Task: estimate the r2SCAN+rVV10 result for hexagonal VTe [#194].
Answer: modulus of rigidity (G) 43 GPa and modulus of elasticity 106 GPa

Q: What does DFT (r2SCAN) give for Mg3(BO3)F3 [P63/m]?
A: The unsigned quadrupole coupling constant (QCC) of B is 2.79 MHz, the highest nuclear quadrupole resonance frequency of boron is 1.40 MHz, the main component V$_{zz}$ of the EFG tensor at O is -6.36 ×10²¹ V/m², the O quadrupolar asymmetry parameter η$_{Q}$ is 0.91, the unsigned quadrupole coupling constant (QCC) of O is 3.94 MHz and the highest nuclear quadrupole resonance frequency of oxygen is 1.06 MHz.

Q: What does DFT (r2SCAN) give for PtInF6 [P-1]?
A: The Pt-projected ⟨ω$_{ph}$⟩ is 159 1/cm, the In-projected ⟨ω$_{ph}$⟩ is 175 1/cm and the F-projected ⟨ω$_{ph}$⟩ is 301 1/cm.

Task: estimate the DFT (r2SCAN) result for tetragonal CaHfO$_{3}$ [#99].
Answer: Kurtz–Perry effective second-harmonic generation coefficient d$_{KP}$ 2.96 pm/V, largest nonlinear optical coefficient d with fundamental and second harmonic polarised in the same direction 3.53 pm/V and Miller coefficient 0.124 pm/V

Q: What does DFT (r2SCAN) give for Sc3Ni4Si4 [Immm]?
A: The ω$_{p}$ is 2.72 eV, the square root of the mean-square Fermi velocity is 3.08 ×10⁵ m/s, the figure of merit ρ$_{0λ}$ is 22.6 ×10⁻¹⁶ Ω m², the lowest free-carrier plasma energy is 2.01 eV, the Drude plasma energy (maximum over directions) is 3.32 eV and the resistivity scaling figure of merit ρλ for the best axis is 16.9 ×10⁻¹⁶ Ω m².

Task: estimate the optB88-vdW result for tetragonal BaPbRhGe$_{2}$ [#107].
Answer: DOS within ~0.2 eV of E$_{F}$ 0.409 states/eV per atom

Q: What does r2SCAN+rVV10 give for trigonal FeGa$_{2}$S$_{4}$?
A: The C$_{11}$ is 115 GPa, the C$_{12}$ is 32.9 GPa, the C$_{13}$ is 16.2 GPa, the C$_{33}$ is 54.8 GPa, the C$_{44}$ is 12.7 GPa and the C$_{14}$ is -0.8 GPa.

Task: estimate the PET-OMat-S (machine-learned potential) result for orthorhombic In$_{2}$TlAl$_{2}$Sb$_{5}$ [#44].
Answer: lowest zone-centre optic mode frequency (negative when imaginary) 24.44 1/cm

Task: estimate the DFT (PBEsol) result for MnAu3Cd [P21/m].
Answer: lowest zone-centre optic mode frequency (negative when imaginary) 44.76 1/cm

Task: estimate the r2SCAN+rVV10 result for monoclinic SrGeSe$_{3}$ [#12].
Answer: C$_{44}$ 22.5 GPa, C$_{55}$ 25.4 GPa, C$_{66}$ 12.6 GPa, C$_{15}$ 7.7 GPa, C$_{25}$ 1.3 GPa and C$_{35}$ 11.2 GPa

Task: estimate the hybrid DFT (HSE06) result for a H interstitial (H_i) in CdSO4·H2O [P2_1/c, #14].
Answer: (1+/1-) charge transition level above the VBM 4.37 eV and (1+/1-) charge transition level below the CBM 1.26 eV

Q: What does DFT (r2SCAN) give for tetragonal Ni$_{4}$Pt$_{4}$Cu$_{5}$ [#87]?
A: The density of states at the Fermi energy is 0.73 per eV per atom.